Calculated properties

crystal; symmetry; theory; result
Sc6RuSe2; #189; DFT (r2SCAN); unit-cell volume (9 atoms) 180.9 Å³
ZrAlB4; Pmmm; DFT-PBEsol; "unit-cell volume 55.63 Å³; number of formula units Z 1"
Li6NCl3; P-3m1; DFT-PBEsol; "volume of the unit cell 139.0 Å³; number of formula units Z 1; volume per atom 13.90 Å³"
NbW2Ge3Si3; #107; DFT (r2SCAN); "volume of the conventional unit cell 262.8 Å³; number of atoms in the cell 18; volume per atom 14.60 Å³"
TaWIrPt5; #38; hybrid DFT (HSE06); "unit cell volume 242.6 Å³; number of formula units Z 2"
HfRuCu4; #216; DFT (LDA); "unit cell volume (Z = 4) 300.7 Å³; volume per atom 12.53 Å³"
BaCa4Zn; #123; HSE12s; "cell volume V (Z = 1) 247.6 Å³; volume per atom 41.27 Å³"
Hf3Nb3Si2; #148; MACE-MPA-0 (machine-learned potential); "volume of the unit cell (hexagonal axes) 847.2 Å³; number of atoms in the cell 48"
CdHgZn3Se5; Imm2; DFT-PBE; "unit-cell volume 520.9 Å³; number of atoms in the cell 20; volume per atom 26.04 Å³"
Mn2Pd7Sn3; #164; DFT (r2SCAN); unit cell volume (12 atoms) 195.2 Å³
SiTa; I-4m2; DFT-PBEsol; volume of the conventional unit cell (4 atoms) 65.76 Å³
CsMgFe2I8; P1; r2SCAN+U+rVV10; "volume of the unit cell 466.3 Å³; number of formula units Z 1"
Sn3As2S6; #147; HISS; volume of the conventional unit cell (Z = 1) 281.0 Å³
MgRh3In2; #164; DFT-PBEsol; unit cell volume (6 atoms) 94.02 Å³
Ga3AlAs4; R3m; DFT-PBEsol; "unit-cell volume (hexagonal axes) 545.9 Å³; number of formula units Z 3"
GeZr3C3Sn; Pmm2; rVV10; unit-cell volume (8 atoms) 155.4 Å³